Simulation summary

Au₅Mg₃ in P4/mmm, #123 was studied in DFT (r2SCAN), where its DOS(E_F) equals 0.28 per eV per atom. Within r2SCAN+rVV10, C₁₄H₁₆N₂O₆S₂ in P2₁/c, #14 is found to have an energy above hull (E_hull) of 209 meV/atom, a cohesive energy of 4.79 eV atom⁻¹ and a mass per unit volume of 1.57 g/cc. Within hybrid DFT (HSE06), SnTiKCl₆ in C2/c, #15 is found to have a calculated energy band gap of 2.5 eV. Within DFT (r2SCAN), ordered Ga₀.₈Al₀.₂As₀.₂P₀.₈ in Imm2, #44 (under +4.5% shear between [100] and [010]) is found to have a directional harmonic mean hole mass ⟨1/m_h*⟩⁻¹ of 0.240 m_e, a strain energy per atom of 5.054 meV/atom and a shear stress of 1.739 GPa.